Calculated properties

1. ordered BaTe0.5Se0.25S0.25 (space group P2/m, No. 10): DFT-r2SCAN one-dimensional √⟨u²⟩ for S at 0 K 6.0 pm, one-dimensional √⟨u²⟩ for S at 300 K 11.6 pm, one-dimensional √⟨u²⟩ for Se at 0 K 4.7 pm, one-dimensional √⟨u²⟩ for Se at 300 K 11.0 pm, one-dimensional √⟨u²⟩ for Te at 0 K 4.2 pm, one-dimensional √⟨u²⟩ for Te at 300 K 11.0 pm
2. Cu2CdGeTeS3 (space group Cm, No. 8): DFT-r2SCAN one-dimensional √⟨u²⟩ for S at 0 K 5.1 pm, one-dimensional √⟨u²⟩ for S at 300 K 10.2 pm, one-dimensional √⟨u²⟩ for Cu at 0 K 5.5 pm, one-dimensional √⟨u²⟩ for Cu at 300 K 13.6 pm, one-dimensional √⟨u²⟩ for Ge at 0 K 4.1 pm, one-dimensional √⟨u²⟩ for Ge at 300 K 9.2 pm
3. delafossite AgAlO2 (space group R-3m, No. 166): DFT-r2SCAN one-dimensional √⟨u²⟩ for O at 0 K 4.9 pm, one-dimensional √⟨u²⟩ for O at 300 K 6.8 pm, one-dimensional √⟨u²⟩ for Al at 0 K 4.2 pm, one-dimensional √⟨u²⟩ for Al at 300 K 6.3 pm, one-dimensional √⟨u²⟩ for Ag at 0 K 3.6 pm, one-dimensional √⟨u²⟩ for Ag at 300 K 7.7 pm
4. scheelite-type LiBiF4: DFT-r2SCAN one-dimensional √⟨u²⟩ for Li at 0 K 8.2 pm, one-dimensional √⟨u²⟩ for Li at 300 K 11.8 pm, one-dimensional √⟨u²⟩ for F at 0 K 6.8 pm, one-dimensional √⟨u²⟩ for F at 300 K 12.6 pm, one-dimensional √⟨u²⟩ for Bi at 0 K 3.2 pm, one-dimensional √⟨u²⟩ for Bi at 300 K 8.9 pm
5. ordered CdGeAs0.5P1.5 (space group C2, No. 5): DFT-r2SCAN one-dimensional √⟨u²⟩ for Cd at 0 K 4.5 pm, one-dimensional √⟨u²⟩ for Cd at 300 K 11.6 pm